AgInZrS₄ (space group Imma) was studied in r2SCAN + spin-orbit coupling (remark: The undoped crystal's own electrons and holes change the coefficient by 10 μV/K or more up to 10¹⁸ per cm³ at 900 K, and the second set's often at heavier doping and lower temperature too. Those values hang on the gap, and on giving electrons and holes the same relaxation time. r2SCAN usually makes a gap too narrow. HSE06 gives these bands a gap of 1.45 eV), where its 600 K conductivity-to-relaxation-time ratio (undoped) equals 0.00089 ×10¹⁸ per Ω m s and its 900 K conductivity-to-relaxation-time ratio (undoped) equals 0.032 ×10¹⁸ per Ω m s.
A neutral Pt monovacancy (V_Pt) (10-fold site) in HfPtAl (space group P6̄2c) (36-atom cell, from the pure elements) was studied in HSE06 (remark: doubtful: it includes the strain energy of another functional's geometry), where its formation energy E_f equals 4.6 eV.
Within r2SCAN+U, CaFeO₂I (space group C2/m) is found to have an E_form of -2.1 eV/atom.
Hf₂Rh₅Au (space group Pbam) was studied in r2SCAN, where its lightness in the CIE L*a*b* color space equals 74, its a* value equals 0.00, its color parameter b* equals -9 and its C* equals 9.
CaCrOTe₂ (space group C2/m) was studied in r2SCAN, where its avg. Bader vol. (Ca) equals 13.1 Å^3, its avg. Bader vol. (Cr) equals 11.4 Å^3, its avg. Bader vol. (O) equals 14.3 Å^3 and its avg. Bader vol. (Te) equals 34.9 Å^3.
AgRh₂F₁₁ (space group I4/mcm) was studied in r2SCAN, where its avg. Bader vol. (Ag) equals 17.6 Å^3, its avg. Bader vol. (Rh) equals 9.8 Å^3 and its avg. Bader vol. (F) equals 13.8 Å^3.
antiperovskite Lu₃AlC was studied in rev-vdW-DF2, where its DOS within ~0.2 eV of EF equals 0.183 states/eV per atom.
Within HSE06 + spin-orbit coupling, valence-band holes in PbZrO₃ (lead(II) zirconate) (space group Pnma) is found to have a Seebeck coefficient S at T = 300 K and doping concentration 1e+18 cm⁻³ of 563 μV/K, a Seebeck coefficient S at T = 300 K and doping concentration 1e+19 cm⁻³ of 367 μV/K, a Seebeck coefficient S at T = 300 K and doping concentration 1e+20 cm⁻³ of 184 μV/K and a Seebeck coefficient S at T = 300 K and doping concentration 1e+21 cm⁻³ of 60 μV/K.